Calculated properties

Compound & Symmetry & Theory & Remark & Result \\
\hline
strontium scandium antimonide (SrScSb) & No. 139 & SevenNet-l3i5 (machine-learned potential) & - & unit cell volume (Z = 4) 363.7 Å³; volume per atom 30.31 Å³ \\
niobium silicide (Nb$_2$Si) & No. 189 & PET-OMAD-S (machine-learned potential) & - & unit cell volume (Z = 3) 145.7 Å³ \\
AgAlSTe & No. 24 & PET-OMAD-S (machine-learned potential) & - & unit-cell volume (Z = 4) 398.5 Å³ \\
Sr-Pd-Cu compound Sr$_2$PdCu & No. 160 & PET-MAD-S 1.6 (machine-learned potential) & - & unit cell volume (hexagonal axes) 387.3 Å³; number of formula units Z 3 \\
KCs2P & Fm-3m & PBEsol+D3 & - & unit cell volume 563.6 Å³; number of atoms in the cell 16 \\
aluminum sulfide (AlS$_2$) & No. 2 & PET-OMat-S+D3(BJ) (machine-learned potential) & doubtful: it relaxed to a cell whose proportions differ from the given one's by over 8% & unit cell volume 128.0 Å³; number of formula units Z 2 \\
Al$_2$Ga$_2$N$_3$As & No. 156 & r2SCAN & - & conventional cell volume (Z = 1) 107.3 Å³ \\
monoclinic Al$_2$GaInAsSb$_3$ & #6 & PBEsol & - & volume of the conventional unit cell 228.9 Å³; number of atoms in the cell 8; volume per atom 28.61 Å³ \\
strontium palladium telluride (SrPdTe) & No. 194 & r2SCAN+rVV10 & - & unit cell volume 156.5 Å³; number of formula units Z 2 \\
c-boron phosphide & - & GFN1-xTB (tight binding) & - & volume of the unit cell (8 atoms) 95.75 Å³ \\
WCrNi6 & Pmm2 & r2SCAN & - & conventional cell volume (8 atoms) 90.26 Å³; volume per atom 11.28 Å³ \\
cesium copper phosphide (Cs$_3$Cu$_3$P$_2$) & No. 166 & r2SCAN & - & conventional cell volume (hexagonal axes, Z = 3) 692.9 Å³ \\
barium nitride (BaN$_4$) & No. 62 & r2SCAN & - & cell volume (Z = 4) 328.0 Å³ \\
Y-Ti-Pt-Al compound Y$_2$TiPt$_4$Al$_3$ & No. 115 & r2SCAN & - & unit cell volume (Z = 1) 184.9 Å³ \\
calcium copper silicide (CaCuSi) & No. 194 & r2SCAN+rVV10 & - & volume of the unit cell 119.2 Å³; number of atoms in the cell 6 \\
Co-Pt-Ni-Al compound CoPtNi$_2$Al$_2$ & No. 99 & r2SCAN & - & conventional cell volume 73.10 Å³; number of formula units Z 1 \\